Computed values

DFT-r2SCAN run on Ge8MnY4 [Pmm2, no. 25] finished: electrons per atom (filled shells, Ge 4p) = 2.8, band centre from the Fermi level (filled shells, Ge 4p) = -2.81 eV
DFT-r2SCAN run on Ag3BaGa2 [C2/m, no. 12] finished: electrons per atom (filled shells, Ba 5p) = 6.0, band centre from the Fermi level (filled shells, Ba 5p) = -13.71 eV, electrons per atom (filled shells, Ag 4d) = 9.8, band centre from the Fermi level (filled shells, Ag 4d) = -4.96 eV, electrons per atom (filled shells, Ga 4s) = 1.5, band centre from the Fermi level (filled shells, Ga 4s) = -6.21 eV